Simulation summary

We ran PBE on NiAs-type MnTe (remark: not the ground state) and found that its unit cell volume is 91.31 Å³ and its number of atoms in the cell is 4.
When CsLiTe2Zn in I-4m2, no. 119 is calculated with LDA, the unit cell volume is 282.3 Å³, the number of formula units Z is 2 and the volume per atom is 28.23 Å³.
When Nd3O14ScTi4 in R-3m, no. 166 is calculated with r²SCAN, the unit cell volume (hexagonal axes) is 795.3 Å³ and the number of atoms in the cell is 66.
When BaCaSn in Pnma, no. 62 is calculated with HSE06, the unit cell volume is 460.0 Å³ and the number of atoms in the cell is 12.
When Ba3La2Sb4 in P2_1/c, no. 14 is calculated with r2SCAN+rVV10, the unit cell volume is 1359 Å³ and the number of formula units Z is 4.
When alpha-As2Te3 is calculated with HSE06+D3, the unit cell volume is 531.4 Å³, the number of atoms in the cell is 20 and the volume per atom is 26.57 Å³.
When GeO in P2_13, no. 198 is calculated with WC, the unit cell volume (8 atoms) is 112.6 Å³ and the volume per atom is 14.07 Å³.
When N8O6Sc3Si6Y in Cm, no. 8 is calculated with MACE-MPA-0 (machine-learned potential), the unit cell volume (Z = 2) is 554.5 Å³ and the volume per atom is 11.55 Å³.
We ran r2SCAN+U on As2MnO7 in P2_1, no. 4 and found that its unit cell volume is 262.8 Å³ and its number of formula units Z is 2.
When CGe2Si2Ta in P3m1, no. 156 is calculated with PBEsol, the unit cell volume is 92.33 Å³ and the number of formula units Z is 1.
When LaPtSb in P63/mmc is calculated with r2SCAN+rVV10, the unit cell volume (6 atoms) is 151.0 Å³.
We ran r²SCAN on Co4FeGe2Ti in P4/mmm, no. 123 and found that its unit cell volume (8 atoms) is 95.28 Å³.
We ran PBEsol on Bi2Mg2Sr in P-3m1, no. 164 and found that its unit cell volume (Z = 1) is 156.7 Å³ and its volume per atom is 31.35 Å³.
We ran r2SCAN+rVV10 on RbSe2Y in R-3m, no. 166 and found that its unit cell volume (hexagonal axes) is 361.9 Å³ and its number of atoms in the cell is 12.
We ran PBE on Co2Dy2FeGa9 in Cmcm, no. 63 and found that its unit cell volume (56 atoms) is 892.6 Å³ and its volume per atom is 15.94 Å³.
We ran r²SCAN on F6K3Mo2N in I4/mmm, no. 139 and found that its unit cell volume is 378.2 Å³ and its number of formula units Z is 2.
We ran AM05 on Sr2Te3 in P-1 and found that its unit cell volume is 184.0 Å³ and its number of formula units Z is 1.
We ran HSE06 on ceria (CeO2) in Fm-3m and found that its unit cell volume is 157.0 Å³, its number of atoms in the cell is 12 and its volume per atom is 13.08 Å³.
When MnMoO6Sc2 in R3, no. 146 is calculated with r²SCAN, the unit cell volume (hexagonal axes, 30 atoms) is 347.4 Å³.
We ran MACE-MPA-0 (machine-learned potential) on NbTa4Ti in F-43m, no. 216 and found that its unit cell volume (Z = 4) is 460.8 Å³.
When Ca3SeTe2 in P-3m1, no. 164 is calculated with PBEsol, the unit cell volume (6 atoms) is 174.5 Å³.
We ran MACE-MPA-0 (machine-learned potential) on CoHgS2 in R-3m, no. 166 (remark: doubtful: it relaxed to a cell whose proportions differ from the given one's by over 8%) and found that its unit cell volume (hexagonal axes) is 240.5 Å³ and its number of formula units Z is 3.
When ClDyO3Ti in C2/m, no. 12 is calculated with r²SCAN, the unit cell volume is 356.9 Å³ and the number of atoms in the cell is 24.
We ran r2SCAN+rVV10 on Y3MgRu2 in P4/mmm and found that its unit cell volume (6 atoms) is 133.9 Å³.